compound  symmetry  theory  remark  result
monoclinic Pr2Ti2O7  -  DFT-r2SCAN  4f moments left out  total spin moment 0.00 μB per formula unit
stannite CuZn2GaSe4  -  DFT-HSE06  -  net moment 0.00 μB per formula unit
LiBiS2  C2/c  r2SCAN+rVV10  -  total spin moment per formula unit 0.00 μB
Cs2Pt3Se4  Fmmm  DFT-PBE  -  total spin moment per formula unit 0.00 μB